Calculated properties

PBEsol run on Rb₂LiIrBr₆ (P3̄m1), (112̄0) in-plane biaxial strain of +2.4%, no out-of-plane cell relaxation (remark: without LO-TO splitting) finished: top optical phonon = 257 cm⁻¹
r2SCAN run on Ca₂Pt₄CuSn₃ (P4̄m2) finished: calculated band gap with spin-orbit coupling = 0.00 eV
HSE06 run on CsCuAs (C2/m) finished: energy of formation = -0.3 eV per atom
r2SCAN run on La₂GeCN₄F₂ (C2/m) finished: energy of formation = -1.6 eV per atom
r2SCAN run on AuIn₈Bi₂ (C2/m) finished: electrons per atom (filled shells, Au 5d) = 9.6, band centre from the Fermi level (filled shells, Au 5d) = -5.29 eV, electrons per atom (filled shells, In 5s) = 1.3, band centre from the Fermi level (filled shells, In 5s) = -5.01 eV, electrons per atom (filled shells, In 5p) = 1.8, band centre from the Fermi level (filled shells, In 5p) = -3.48 eV
r²SCAN+D3(BJ)-ATM run on Ag₂SeI₄ (I4/m) (remark: doubtful) finished: hole mass (harmonic mean over directions) = 1.078 m_e
r2SCAN run on Ca₂Pd₃Ge₄Si (P4̄m2) finished: absorption of a small sphere in water (400 to 700 nm) = 19 μm²/μm³, absorption of a small sphere in water (700 to 1350 nm) = 6.6 μm²/μm³
HSE06 run on monoclinic ZrO2 (P21/c), Ca on Zr's site next to Mg on Zr's site (remark: the host may rearrange around Ca_Zr–Mg_Zr(0); the host may rearrange around Ca_Zr(0)) finished: binding energy (positive if they attract) (between neutral defects) = 0.85 eV
r²SCAN+rVV10 run on amorphous Zr-Ta-O (cation ratio Zr:Ta = 65:35) (remark: a learned potential made the glass; this method failed its lab check; its conductivities tend to be low) finished: Allen-Feldman thermal conductivity (100 K) = 0.427 W/(m K), Allen-Feldman thermal conductivity (150 K) = 0.603 W/(m K), Allen-Feldman thermal conductivity (200 K) = 0.733 W/(m K), Allen-Feldman thermal conductivity (250 K) = 0.827 W/(m K), Allen-Feldman thermal conductivity (400 K) = 0.980 W/(m K), Allen-Feldman thermal conductivity (500 K) = 1.03 W/(m K)
r2SCAN run on Na₃NbF₈ (C2/c) finished: hole mass (normal to the ab plane) = 12 m_e, hole mass (along a) = 36 m_e, hole mass (along b) = 50 m_e
r²SCAN with spin–orbit coupling run on NaDySe₂ (R3̄m), conduction electrons finished: Seebeck coefficient at 900 K (doping 1e+18 per cm³) = -673 μV/K, Seebeck coefficient at 900 K (doping 1e+19 per cm³) = -476 μV/K, Seebeck coefficient at 900 K (doping 1e+20 per cm³) = -281 μV/K, Seebeck coefficient at 900 K (doping 1e+21 per cm³) = -115 μV/K
HSE06, as a correction to r²SCAN+rVV10 run on (100)-oriented La₂YMgSiN₅ surface (P1̄) (remark: about 0.6 eV more on a face of like energy) finished: surface ionisation energy by HSE06 at the most stable face = 3.15 eV, surface electron affinity by HSE06 = 1.99 eV
LDA run on Mg₄CuGa (C2/c) finished: density of states within about 0.4 eV of the Fermi level = 0.368 states/eV per atom
r²SCAN with spin–orbit coupling run on trisodium arsenide (Na₃As) (P6₃/mmc), hole carriers (remark: The undoped crystal's own electrons and holes change the coefficient by 10 μV/K or more up to 10¹⁸ per cm³ at 600 K and up to 10¹⁹ at 900 K, and the second set's often at heavier doping and lower temperature too. Those values, of which some even have their sign reversed, hang on the gap, and on giving electrons and holes the same relaxation time. r2SCAN usually makes a gap too narrow. HSE06 gives these bands a gap of 0.66 eV) finished: Seebeck coefficient at 300 K (doping 1e+18 per cm³) = 561 μV/K, Seebeck coefficient at 300 K (doping 1e+19 per cm³) = 368 μV/K, Seebeck coefficient at 300 K (doping 1e+20 per cm³) = 208 μV/K, Seebeck coefficient at 300 K (doping 1e+21 per cm³) = 95 μV/K
r2SCAN run on SrSbO2F (P21/m), at 300 K finished: cubic forces at classical thermal displacements percent of harmonic = 16, four phonon percent of heat carrying phonons scattering = 16, tunnelling percent of conductivity = 11
r²SCAN+U run on (010)-oriented Tutton salt Cs₂Cr(SO₄)₂·6H₂O surface, terminated by O over H finished: moment within spheres of topmost atoms (Cr) = 3.11 μB